## Li$_4$Pu$_3$Se$_8$U [R$\bar{3}$m]
r2SCAN results
E$_{hull}$: 0.0 meV per atom
cohesive energy: 4.33 eV atom⁻¹
ρ: 6.91 g/cc
formation energy E$_f$ calculated with spin–orbit coupling (SOC): -1.707 eV atom⁻¹

## Mg6CdZnO8 [P4/mmm]
r2SCAN results
E$_{hull}$: 77 meV per atom
cohesive energy: 4.73 eV atom⁻¹
ρ: 4.70 g/cc

## strontium manganese trioxide [Pm$\bar{3}$m]
r2SCAN+U results
E$_{hull}$: 40 meV per atom
ρ: 5.78 g/cc

## La4VOSe6 [P63mc]
r2SCAN results
E$_{hull}$: 0.0 meV per atom
cohesive energy: 5.56 eV atom⁻¹
ρ: 6.20 g/cc

## GeMnS$_3$ [P2$_1$/c]
r2SCAN+rVV10 results
E$_{hull}$: 62 meV per atom
cohesive energy: 3.98 eV atom⁻¹
ρ: 3.11 g/cc

## Ruddlesden-Popper F$_7$K$_3$Ni$_2$
r2SCAN+U results
E$_{hull}$: 0.0 meV per atom
ρ: 3.60 g/cc

## At$_2$PaTe$_2$ [C2/m]
r2SCAN+rVV10 results
E$_{hull}$: 10 meV per atom
ρ: 7.50 g/cc
formation energy E$_f$ calculated with spin–orbit coupling (SOC): -0.719 eV atom⁻¹

## Cu2InGaO4 [P-3m1]
r2SCAN results
E$_{hull}$: 66 meV per atom
cohesive energy: 4.41 eV atom⁻¹
ρ: 6.36 g/cc